Calculations on Mn₂Al₃Si in P4mm with r2SCAN yield an average vacancy-set energy of 1.36 eV.
Calculations on FeCoSn₂ in P2/m with r2SCAN yield an average vacancy-set energy of 1.09 eV.
Calculations on Fe5Pt in Cmmm with r2SCAN yield an average vacancy-set energy of 1.68 eV.
Calculations on ZrTc₂ in Fd-3m with r2SCAN yield an average vacancy-set energy of 2.47 eV.